| Crystal | Symmetry | Method | Result |
|---|---|---|---|
| Hf4ZnN2 | Cmcm | r²SCAN+rVV10 | unit cell volume (Z = 4) 412.7 Å³ |
| Sr2SeTe | P4/mmm | GGA-PBEsol | volume of the conventional unit cell 132.6 Å³; number of formula units Z 1 |
| Co2NiSi6 | Immm | optB88-vdW | volume of the conventional unit cell (18 atoms) 234.4 Å³; volume per atom 13.02 Å³ |
| Y2MgAu4Zn3 | P-4m2 | r²SCAN | unit cell volume 197.1 Å³; number of atoms in the cell 10 |